First-principles data

r2SCAN predicts that PtCu2Au in Cmmm has a states at the Fermi level of 0.29 per eV per atom.
HSE06 predicts that BaP10 in Cmc2_1 has a magnetic moment of 0.0 μB per atom.